r2SCAN predicts that tetragonal Ca2AgAu4Ge3 [P-4m2, tetragonal] has a Ca 3d partial density of states at the Fermi level per eV per Ca atom of 0.29, an Ag 4d partial density of states at the Fermi level per eV per Ag atom of 0.064, an Au 5d partial density of states at the Fermi level per eV per Au atom of 0.11, a Ge 4s partial density of states at the Fermi level per eV per Ge atom of 0.044 and a Ge 4p partial density of states at the Fermi level per eV per Ge atom of 0.55.
r2SCAN predicts that La2Cu3Zn4Ga [P-4m2] has a La 5d partial density of states at the Fermi level per eV per La atom of 1.46, a La 4f partial density of states at the Fermi level per eV per La atom of 0.11, a Cu 3d partial density of states at the Fermi level per eV per Cu atom of 0.094, a Zn 3d partial density of states at the Fermi level per eV per Zn atom of 0.013, a Ga 4s partial density of states at the Fermi level per eV per Ga atom of 0.051 and a Ga 4p partial density of states at the Fermi level per eV per Ga atom of 0.61.
r2SCAN predicts that cubic Li2CdPb [F-43m, cubic] has a Cd 4d partial density of states at the Fermi level per eV per Cd atom of 0.005, a Pb 6s partial density of states at the Fermi level per eV per Pb atom of 0.034 and a Pb 6p partial density of states at the Fermi level per eV per Pb atom of 0.16.
r2SCAN predicts that Zr5Pb3Sb [P63/mcm] has a Zr 4d partial density of states at the Fermi level per eV per Zr atom of 0.63, a Pb 6s partial density of states at the Fermi level per eV per Pb atom of 0.004, a Pb 6p partial density of states at the Fermi level per eV per Pb atom of 0.081, a Sb 5s partial density of states at the Fermi level per eV per Sb atom of 0.008 and a Sb 5p partial density of states at the Fermi level per eV per Sb atom of 0.15.
r2SCAN gives monoclinic La4CoAl [P2_1/m, monoclinic] a La 5d partial density of states at the Fermi level per eV per La atom of 0.90, a La 4f partial density of states at the Fermi level per eV per La atom of 0.098, a Co 3d partial density of states at the Fermi level per eV per Co atom of 0.56 and an Al 3p partial density of states at the Fermi level per eV per Al atom of 0.62.
r2SCAN predicts that rhombohedral BaMgAu4In2 [R-3m, rhombohedral] has a Ba 5d partial density of states at the Fermi level per eV per Ba atom of 0.65, an Au 5d partial density of states at the Fermi level per eV per Au atom of 0.088, an In 5s partial density of states at the Fermi level per eV per In atom of 0.12 and an In 5p partial density of states at the Fermi level per eV per In atom of 0.72.
r2SCAN predicts that tetragonal RuAl8 [I4/mmm, tetragonal] has a Ru 4d partial density of states at the Fermi level per eV per Ru atom of 0.64 and an Al 3p partial density of states at the Fermi level per eV per Al atom of 0.26.
r2SCAN gives monoclinic Y3NiAu [C2/m, monoclinic] an Y 4d partial density of states at the Fermi level per eV per Y atom of 1.13, a Ni 3d partial density of states at the Fermi level per eV per Ni atom of 0.40 and an Au 5d partial density of states at the Fermi level per eV per Au atom of 0.078.
r²SCAN+rVV10 gives orthorhombic LiPb2SbSe4 [Imma, orthorhombic] a Pb 6s partial density of states at the Fermi level per eV per Pb atom of 0.00, a Pb 6p partial density of states at the Fermi level per eV per Pb atom of 0.002, a Sb 5s partial density of states at the Fermi level per eV per Sb atom of 0.001, a Sb 5p partial density of states at the Fermi level per eV per Sb atom of 0.004 and a Se 4p partial density of states at the Fermi level per eV per Se atom of 0.001.
r2SCAN predicts that hexagonal MgRh6SiAs3 [P-6m2, hexagonal] has a Rh 4d partial density of states at the Fermi level per eV per Rh atom of 0.54, a Si 3p partial density of states at the Fermi level per eV per Si atom of 0.13, an As 4s partial density of states at the Fermi level per eV per As atom of 0.053 and an As 4p partial density of states at the Fermi level per eV per As atom of 0.28.
r2SCAN predicts that tetragonal SrLaZn2 [P4/mmm, tetragonal] has a Sr 4d partial density of states at the Fermi level per eV per Sr atom of 0.61, a La 5d partial density of states at the Fermi level per eV per La atom of 1.02, a La 4f partial density of states at the Fermi level per eV per La atom of 0.15 and a Zn 3d partial density of states at the Fermi level per eV per Zn atom of 0.008.
r2SCAN predicts that orthorhombic Pt3B [P222_1, orthorhombic] has a Pt 5d partial density of states at the Fermi level per eV per Pt atom of 0.47 and a B 2p partial density of states at the Fermi level per eV per B atom of 0.16.